{"compound": "pyrite-type MnTe2", "method": "vdW-DF2", "formation energy per atom [eV per atom]": -0.12, "observed": "formation enthalpy = -125.6 kJ/mol, or -0.4339 eV/atom"}
{"compound": "MnF2", "space_group": "Pbcn", "method": "r²SCAN+U", "formation energy per atom [eV per atom]": -2.95, "observed": "MnF2 (P42/mnm): formation enthalpy = -190 kcal/mol (298 K)"}